PdSiSe3 (space group C2/m, no. 12) was studied in r2SCAN+rVV10, where its average Bader volume of Pd equals 19.7 Å^3, its average Bader volume of Si equals 8.7 Å^3 and its average Bader volume of Se equals 30.3 Å^3.
Within r2SCAN meta-GGA, recoil-free γ-ray resonance absorption by tin-119 in Ca2HfSnO6 (space group P21/c, no. 14) is found to have a δ(Sn) relative to CaSnO3 or SnO2 of 0.05 mm/s, a Sn Mössbauer ΔEQ of -0.16 mm/s, a principal component of the electric field gradient at the tin site of 1.74 ×10²¹ V/m² and an asymmetry parameter of the electric field gradient at Sn of 0.80.
Ba3SiI2 (space group Fddd) was studied in HSE06 hybrid DFT, where its computed smallest direct gap equals 0.58 eV, its computed energy gap including spin-orbit interaction equals 0.57 eV and its computed lowest direct energy gap with spin–orbit effects equals 0.57 eV.
SrTiAsF (space group P4/nmm, no. 129) was studied in r2SCAN meta-GGA, where its magnitude of the Ti quadrupole coupling constant equals 2.02 MHz, its highest NQR transition frequency for Ti equals 0.432 MHz, its principal component of the electric field gradient at the arsenic site equals -1.30 ×10²¹ V/m², its asymmetry parameter of the electric field gradient at As equals 0.00, its magnitude of the As quadrupole coupling constant equals 9.80 MHz and its highest NQR transition frequency for As equals 4.90 MHz.
Within DFT-LDA, LuZr3N4 (space group Pm-3m, no. 221) is found to have a ΔEf of -2.20 eV per atom.
Within r2SCAN+U, Ti4NbSbO13 (space group P2/m, no. 10) is found to have a calculated density of 4.20 g cm⁻³ and a ΔE vs. competing phases of 43 meV per atom.
Within r2SCAN meta-GGA, Ca5InAl2 (space group I4/mcm, no. 140) is found to have an average Bader volume of Ca of 18.0 Å^3, an average Bader volume of In of 70.9 Å^3 and an average Bader volume of Al of 46.3 Å^3.
Within HSE06 hybrid DFT, K2MnSn3O8 (space group R3m) is found to have a computed smallest direct gap of 2.22 eV, a calculated density of 4.49 g cm⁻³ and a ΔE vs. competing phases of 12 meV per atom.